Formula; Space group; Functional; Result
rhombohedral RbLi₆SbO₆; No. 166; r2SCAN meta-GGA; "G 62.4 GPa; E 154 GPa; Poisson's ratio 0.24; theoretical density 4.02 g/cc; modulus of hydrostatic compression 97.5 GPa; universal anisotropy factor AU 0.42"
orthorhombic Hf₂Zr₃Zn₃; No. 71; r2SCAN meta-GGA; "G 35.9 GPa; E 97.2 GPa; Poisson's ratio 0.35; theoretical density 8.81 g/cc; modulus of hydrostatic compression 109 GPa; universal anisotropy factor AU 2.0"
orthorhombic CoIr₅; No. 65; r2SCAN meta-GGA; "G 204 GPa; E 510 GPa; Poisson's ratio 0.25; theoretical density 20.5 g/cc; modulus of hydrostatic compression 337 GPa; universal anisotropy factor AU 0.24"
monoclinic Cu₂Ni₃O₅; No. 12; r²SCAN+U; "G 77 GPa; E 202 GPa"